HfSiO$_4$(100) (I4$_1$/amd)/MgH$_2$(110) (P4$_2$/mnm) junction; r²SCAN+rVV10; separation work: 1.00 J m-2; shortest film–substrate distance: 1.97 Å; interface dipole barrier: -0.12 eV
triclinic BiPd$_8$Sb$_2$ (space group P$\bar{1}$); DFT-r2SCAN; antimony 5s occupation number per atom: 1.5; centre of gravity of the occupied Sb 5s states with respect to the Fermi energy: -10.45 eV; antimony 5p occupation number per atom: 3.2; centre of gravity of the occupied Sb 5p states with respect to the Fermi energy: -4.50 eV
Pd$_8$Nb, slab cut parallel to the (100) plane, around 8 Å thick, {110} surface in the parent cubic setting, substitutional Ni on the outermost Pd sites; DFT-r2SCAN; computed E$_{gap}$: 0.00 eV
monoclinic AuAgCu$_2$ (space group P2/m); DFT-PBEsol; average volume per atom: 14.3 Å3/atom
orthorhombic InEuCl$_3$ (space group Cmcm); DFT-HSE06; computed E$_{gap}$: 2.32 eV
cubic Sn$_3$Mg$_2$O$_8$ (space group P4$_3$32); DFT-HSE06; computed lowest direct bandgap: 4.22 eV
hexagonal LuNaO$_2$ (space group P6$_3$/mmc), uniaxial strain ε = -2% along [1$\bar{1}$00]; HSE06+BSE; index of refraction n at a wavelength of 589 nm accounting for electron-hole attraction: 1.989
CoNi3SiGe (space group P3m1); MACE-MPA-0 (machine-learned potential); formation energy per atom: -0.35 eV per atom